Simulation summary

formula	space group	functional	remark	result
KBaAsO4	Pnma	r²SCAN	has imaginary modes	frequency of the highest phonon mode 873 1/cm; frequency of the highest longitudinal optical (LO) mode at the Γ point 871 1/cm
barium metatitanate	#15	r²SCAN	-	frequency of the highest phonon mode 807 1/cm; frequency of the highest longitudinal optical (LO) mode at the Γ point 807 1/cm; average phonon frequency 323 1/cm; Debye temperature θD from the average phonon frequency 619 K; widest phononic band gap 19 1/cm; vibrational energy at 0 K 60.0 meV/atom
BaSrFeO4	#63	r²SCAN+U	has imaginary modes; may be too low, without LO-TO splitting	frequency of the highest phonon mode 543 1/cm
C6H16Cl2N2	#14	r²SCAN+rVV10	-	frequency of the highest phonon mode 3131 1/cm; average phonon frequency 1318 1/cm; Debye temperature θD from the average phonon frequency 2528 K; widest phononic band gap 1339 1/cm; vibrational energy at 0 K 245.1 meV/atom; constant-volume specific heat capacity at 298 K 1.10 kJ/(kg K)
Tl2AlF5	#63	r²SCAN	has imaginary modes	frequency of the highest phonon mode 653 1/cm; frequency of the highest longitudinal optical (LO) mode at the Γ point 652 1/cm
MgNiGe2O6	#15	r²SCAN+U	-	frequency of the highest phonon mode 919 1/cm; frequency of the highest longitudinal optical (LO) mode at the Γ point 904 1/cm; average phonon frequency 401 1/cm; Debye temperature θD from the average phonon frequency 770 K; widest phononic band gap 163 1/cm; vibrational energy at 0 K 74.7 meV/atom
Cs2RbAs2Cl9	#164	r²SCAN+rVV10	-	frequency of the highest phonon mode 318 1/cm; average phonon frequency 125 1/cm; Debye temperature θD from the average phonon frequency 239 K; widest phononic band gap 0 1/cm; vibrational energy at 0 K 23.2 meV/atom; constant-volume specific heat capacity at 298 K 0.409 kJ/(kg K)
TlAgS	#62	r²SCAN	-	frequency of the highest phonon mode 279 1/cm; average phonon frequency 101 1/cm; Debye temperature θD from the average phonon frequency 193 K; widest phononic band gap 39 1/cm; vibrational energy at 0 K 18.7 meV/atom; constant-volume specific heat capacity at 298 K 0.210 kJ/(kg K)
titanium(III) oxybromide	#59	r²SCAN+U+rVV10	-	frequency of the highest phonon mode 748 1/cm; average phonon frequency 267 1/cm; Debye temperature θD from the average phonon frequency 513 K; widest phononic band gap 0 1/cm; vibrational energy at 0 K 49.7 meV/atom; constant-volume specific heat capacity at 298 K 0.441 kJ/(kg K)
BaGdFe2O5	Pmma	r²SCAN+U	-	frequency of the highest phonon mode 679 1/cm; frequency of the highest longitudinal optical (LO) mode at the Γ point 672 1/cm; average phonon frequency 286 1/cm; Debye temperature θD from the average phonon frequency 548 K; widest phononic band gap 0 1/cm; vibrational energy at 0 K 53.1 meV/atom
ZrGe2O6	P-31m	r²SCAN	-	frequency of the highest phonon mode 785 1/cm; frequency of the highest longitudinal optical (LO) mode at the Γ point 776 1/cm; average phonon frequency 415 1/cm; Debye temperature θD from the average phonon frequency 797 K; widest phononic band gap 0 1/cm; vibrational energy at 0 K 77.3 meV/atom
zirconium nitride fluoride	#14	r²SCAN	-	frequency of the highest phonon mode 829 1/cm; frequency of the highest longitudinal optical (LO) mode at the Γ point 829 1/cm; average phonon frequency 349 1/cm; Debye temperature θD from the average phonon frequency 670 K; widest phononic band gap 0 1/cm; vibrational energy at 0 K 64.9 meV/atom